At the r²SCAN level, ScMn3Si2 in P6/mmm shows a volume-normalised absorption cross-section of a small spherical particle in water over 400–700 nm of 13 μm²/μm³ and a volume-normalised absorption cross-section of a small spherical particle in water over 700–1350 nm of 4.5 μm²/μm³.
At the r²SCAN level, CaPd7Sb2 in I4/mmm, tetragonal shows a volume-normalised absorption cross-section of a small spherical particle in water over 400–700 nm of 18 μm²/μm³ and a volume-normalised absorption cross-section of a small spherical particle in water over 700–1350 nm of 6.0 μm²/μm³.